Li2Rh3Al5 (I4/m) by PBEsol => magnetization M 0.00 μB/atom
SrSAt (C2/m) by r²SCAN+rVV10 => mean net atomic charge of Sr from Bader analysis 1.53 e, mean net atomic charge of S from Bader analysis -0.83 e, mean net atomic charge of At from Bader analysis -0.70 e
RuN3O3I (P6_3mc), lattice parameters set to RuN3O3Br values by HSE06+D3 (remark: doubtful) => hole effective mass (harmonic mean over directions) 2.765 mₑ
Ag3Zn4F12 (Im-3) by r2SCAN (remark: without LO-TO splitting) => highest-frequency Γ mode without LO–TO splitting 466 cm⁻¹
Sm3Mn4Sn4 (Immm) by r2SCAN (remark: 4f moments left out) => volume dependence of the magnetic moment, ∂ln m/∂ln V 0.42, inverse volume compressibility 71.7 GPa
NaYbMnS3 (P21/m) by r2SCAN => closest Mn–S contact distance 2.40 Å, closest Yb–S contact distance 2.73 Å, closest Na–S contact distance 2.97 Å
KCeSiS4 (P2_1) by r²SCAN+rVV10 => bulk/shear modulus ratio 1.66, longitudinal wave speed cL 3.83 km s⁻¹, shear wave velocity 2.21 km s⁻¹, Debye-averaged speed of sound 2.46 km s⁻¹, TD 250 K, minimum lattice contribution to the thermal conductivity 0.53 W m⁻¹ K⁻¹
RhSeF (C2/m) by r²SCAN+rVV10 => √⟨u_a²⟩ of F at 298 K 0.120 Å, b-axis RMS displacement of F at 298 K 0.102 Å, r.m.s. amplitude of thermal vibration of F along the c-axis at T = 298 K 0.098 Å
Ca2CdCl6 (C2/m) by r²SCAN+rVV10 => theoretical min. direct gap 4.54 eV
K2NaTlCl6 (P2_1/c) by r²SCAN+rVV10 => Vzz(K) -0.69 ×10²¹ V/m², (Vxx − Vyy)/Vzz at the K site 0.16, K quadrupolar coupling constant CQ (absolute value) 1.01 MHz, highest zero-field quadrupole resonance frequency of the K nuclei 0.508 MHz, Vzz(Na) 0.167 ×10²¹ V/m², (Vxx − Vyy)/Vzz at the Na site 0.65
Ti2MoAl5 (Pmmm) by HSE06 => minimum optical phonon frequency ω_min at the Γ point (imaginary modes negative) 162.5 cm⁻¹
Ti4AuC2P (P-6m2) by r2SCAN => PDOS(EF) of titanium 3d orbitals per eV per atom of Ti 0.96, PDOS(EF) of gold 5d orbitals per eV per atom of Au 0.14, PDOS(EF) of carbon 2p orbitals per eV per atom of C 0.092, PDOS(EF) of phosphorus 3p orbitals per eV per atom of P 0.23
Cs6PdSb2 (R-3m) by r²SCAN+rVV10 => interband threshold energy Eib 0.62 eV, solar-weighted absorptance of an optically thick sample 70 %, luminous transmittance of a 10 nm thick film 54 %, width of the photon-energy range with hyperbolic dispersion 0.00 eV, absorptive part ε2 of the interband dielectric function averaged from 800 to 2500 nm 4.0
Na2CuSb2 (C2/m) by r²SCAN+rVV10 => Vzz(Cu) 1.62 ×10²¹ V/m², (Vxx − Vyy)/Vzz at the Cu site 0.78, Cu quadrupolar coupling constant CQ (absolute value) 8.64 MHz, highest zero-field quadrupole resonance frequency of the Cu nuclei 4.74 MHz
Hf2PtCu (P2_1/m) by r2SCAN => (ρλ)_max (worst transport axis) 23.3 ×10⁻¹⁶ Ω m²
Ga3AsBi2 (P4/mmm), lattice parameters set to Ga3PBi2 values by N12 => N(E) within ~0.2 eV of EF 0.451 states/eV per atom